Calculated properties

MgCu₂WN₄ (I-42m), uniaxial [100] strain of +3%, laterally clamped; PBEsol+DMFT; Sommerfeld constant 10.960 mJ/(mol K²)
YFe₂Ga₂C (P4/mmm), biaxial ε∥ = +1.5%, (001) plane; PBEsol+DMFT; Sommerfeld constant 21.054 mJ/(mol K²)
Ni₅GeAs₂ (Immm); PBEsol+DMFT; Sommerfeld constant 14.600 mJ/(mol K²)
HfNbN2 (Pmm2); PBEsol+DMFT; Sommerfeld constant 5.820 mJ/(mol K²)